Simulation summary

Calculations on an In dopant on a Ga site in monoclinic CsGaSe2 [C2/c] (1 in every 8 substituted) with HISS+SOC yield a theoretical maximum bandgap in the neighbourhood of the Fermi energy of 3.817 eV and a theoretical gap between the highest occupied and lowest unoccupied levels of 3.817 eV.
With r²SCAN, we obtain for a neutral native H interstitial in monoclinic H3CuZnO3Cl [P21/m] (periodic cell with 36 atoms) a theoretical maximum bandgap in the neighbourhood of the Fermi energy of 0.931 eV and a theoretical gap between the highest occupied and lowest unoccupied levels of 0.000 eV.
With evGW0@r2SCAN, we obtain for a Ti dopant on a Ni site in hexagonal perovskite BaNiO3 (1 in every 6 substituted) a theoretical maximum bandgap in the neighbourhood of the Fermi energy of 3.577 eV and a theoretical gap between the highest occupied and lowest unoccupied levels of 3.577 eV.
Calculations on a Bi dopant on a Sb site in trigonal SrBeSbH [P3m1] (1 in every 9 substituted) with HSE yield a theoretical maximum bandgap in the neighbourhood of the Fermi energy of 1.938 eV and a theoretical gap between the highest occupied and lowest unoccupied levels of 1.938 eV.
Calculations on a neutral native Hf interstitial in monoclinic HfWO5 [C2/m] (periodic cell with 28 atoms) with PBE0 yield a theoretical maximum bandgap in the neighbourhood of the Fermi energy of 2.719 eV.
Calculations on an Ag dopant on a Zn site in monoclinic ZnAu2F8 [P21/c] (1 in every 4 substituted) with PBE0 (remark: doubtful) yield a theoretical maximum bandgap in the neighbourhood of the Fermi energy of 3.022 eV.
With HSE12, we obtain for monoclinic BaTeI [C2/m] a theoretical maximum bandgap in the neighbourhood of the Fermi energy of 2.019 eV and a theoretical gap between the highest occupied and lowest unoccupied levels of 2.019 eV.
With HSE, we obtain for neutral antisite Sb on the Ag sublattice in tetragonal AgIn3Sb2Te2 [P-4m2] (periodic cell with 32 atoms) a theoretical maximum bandgap in the neighbourhood of the Fermi energy of 0.362 eV and a theoretical gap between the highest occupied and lowest unoccupied levels of 0.000 eV.
With r2SCAN0, we obtain for a Li dopant on a Na site (site 2 of 2) in tetragonal Na2CdSnS4 [I-4] (1 in every 8 substituted) a theoretical maximum bandgap in the neighbourhood of the Fermi energy of 4.070 eV and a theoretical gap between the highest occupied and lowest unoccupied levels of 4.070 eV.
With HSE06+D3(BJ), we obtain for a Ga dopant on a Zn site in monoclinic CdSnZnO3 [P21/m] (1 in every 4 substituted) a theoretical maximum bandgap in the neighbourhood of the Fermi energy of 1.464 eV and a theoretical gap between the highest occupied and lowest unoccupied levels of 0.000 eV.
With DD-r2SCANH, we obtain for a neutral vacant N site (site 4 of 5) in monoclinic GaAl5N5P [Cm] (periodic cell with 36 atoms) (remark: doubtful: a hybrid seldom loses a moment, so this one has probably kept a false state from its start) a theoretical maximum bandgap in the neighbourhood of the Fermi energy of 0.583 eV, a theoretical gap between the highest occupied and lowest unoccupied levels of 0.000 eV, a total spin moment per cell of 0.000 μ_B and a largest on-site spin moment of 0.000 μ_B.
With DFT-LDA, we obtain for tetragonal CsMg2Zn2As3 [P-4m2] a theoretical maximum bandgap in the neighbourhood of the Fermi energy of 0.977 eV and a theoretical gap between the highest occupied and lowest unoccupied levels of 0.977 eV.